First-principles data

Compound; Symmetry; System; Theory; Remark; Result; expt.
silicon monotelluride (SiTe); #36; -; rev-vdW-DF2; -; volume 28.2 Å³ per atom; -
ringwoodite (dimagnesium silicate); -; under biaxial strain of +2% in the (110) plane; r2SCAN+D4; -; "lowest optical phonon at the zone centre (negative if imaginary) 194.3 cm⁻¹; mean electronic relative permittivity 2.913; long-wavelength refractive index (mean over directions) 1.707"; unstrained Mg2SiO4 (forsterite): refractive index = 1.67 (at 589 nm, single value for birefringent crystal)
NaMn3(CO3)4; R32; -; r2SCAN+U; the magnetic order is undecided; "largest atomic moment 4.03 μB; magnetisation 0.76 T; size of the spin polarisation at Fermi level 100 %; lead of parallel spins over the best other order 4 meV per magnetic atom"; -
elemental silicon (Si); -; (As_Si–Siᵢ) defect complex; HSE06; As_Si–Si_i(-1) has rearranged away from the named sites; binding energy (positive if they attract) (As_Si(+1) + Si_i(-1) + e⁻ → As_Si–Si_i(-1)) 1.32 eV; -
Ag4TeO5; I4/m; -; r2SCAN; -; "mean phonon frequency 255 cm-1; Debye temperature of the mean phonon frequency 490 K; widest phonon gap 87 cm-1; zero point energy 47.5 meV/atom; isochoric specific heat at 298 K 0.331 J/(g K)"; -
HfTiB₃; #63; -; r2SCAN; -; "absorption of a small sphere in water (400 to 700 nm) 14 μm²/μm³; absorption of a small sphere in water (700 to 1350 nm) 5.3 μm²/μm³"; -
Ag₁.₀₈₃Cu₁.₉₁₇AsS₄; #31; randomly mixed alloy; HSE06; -; "gaps to the conduction edge at other points (near k = (0, 0, 0.34)) 1.26 eV; gaps to the conduction edge at other points (zone-boundary point k = (0, 0, 0.5)) 1.33 eV; gaps to the conduction edge at other points (near k = (0, 0.5, 0.25)) 1.45 eV"; -
BaSbI; Cmcm; -; r2SCAN+rVV10; -; computed band gap with spin-orbit coupling 0.00 eV; -
BaGa₄O₇; #176; negative charge carriers (e⁻); r2SCAN + spin-orbit coupling; -; "Seebeck coefficient at 600 K (doping 1e+18 per cm³) -437 μV/K; Seebeck coefficient at 600 K (doping 1e+19 per cm³) -244 μV/K; Seebeck coefficient at 600 K (doping 1e+20 per cm³) -91 μV/K"; -
SnCd₃SSe₃; #107; lattice fixed to that of SnGe₃SSe₃; PBEsol; -; density of states within about 0.2 eV of the Fermi level 0.179 states/eV per atom; -
terbium monoarsenide (TbAs); #225; negative charge carriers (e⁻); HSE06; -; "Seebeck coefficient at 900 K (doping 1e+18 per cm³) -13 μV/K; Seebeck coefficient at 900 K (doping 1e+19 per cm³) -13 μV/K; Seebeck coefficient at 900 K (doping 1e+20 per cm³) -17 μV/K; Seebeck coefficient at 900 K (doping 1e+21 per cm³) -36 μV/K"; -
C14 HfAl2; P63/mmc; -; r2SCAN+D3; -; formation energy -0.52 eV per atom; -
Cu2ZnSnSe3S; Cm; -; GW (G0W0@HSE06); -; "quasiparticle weight at valence top 0.73; quasiparticle weight at conduction bottom 0.78"; -
TiMoReS6; P3m1; at 4 GPa; HISS; -; computed band gap 0.00 eV; -
MoCuP₂; #194; -; r2SCAN; -; "field gradient Vzz (Mo) -0.32 ×10²¹ V/m²; field gradient's asymmetry (Mo) 0.00; quadrupole coupling size (Mo) 0.173 MHz; highest NQR line (Mo) 0.052 MHz; field gradient Vzz (Cu) -2.38 ×10²¹ V/m²; field gradient's asymmetry (Cu) 0.00"; -
BaSrAuAs; #216; -; PBEsol; without LO-TO splitting; highest zone-center phonon 114 cm⁻¹; -
MgZn4S4Te; I-4m2; -; MACE-MPA-0 (machine-learned potential); -; lowest optical phonon at the zone centre (negative if imaginary) 40.50 cm⁻¹; -
Sr₂RhC₂; #164; -; r2SCAN; -; volume 21.0 Å³ per atom; -
AmHP₄O₁₂; #2; -; r2SCAN; -; "energy above hull 0.0 meV/atom; cohesive energy 5.31 eV/atom; density 3.97 g/cm³; formation energy with spin-orbit coupling -2.411 eV/atom"; -
double perovskite Sr₂NdSbO₆; -; -; r2SCAN; -; "electronic permittivity 3.78; ionic permittivity 13.5; refractive index 1.94; birefringence 0.013; reflectance below the gap 0.103; electronic polarisability 17.0 Å³ per formula unit"; -
Ti₃OsIr; #12; -; r2SCAN; -; "largest atomic moment 1.00 μB; magnetisation 0.00 T; size of the spin polarisation at Fermi level 0.00 %; lead of parallel spins over the best other order -31 meV per magnetic atom"; -
amorphous Hf₀.₅Ti₀.₂₂Zr₀.₁₈Si₀.₁Ox; -; -; r2SCAN with HSE06's shift; a learned potential made the glass; "computed Tauc gap 4.415 eV; refractive index at 633 nm 2.116"; -
nickel(II) niobate (NiNb₂O₆); #136; -; PBEsol; -; formation energy -2.27 eV per atom; -
UCrP; #11; -; r2SCAN; -; resistivity times mean free path along worst axis 58.8 ×10⁻¹⁶ Ω m²; -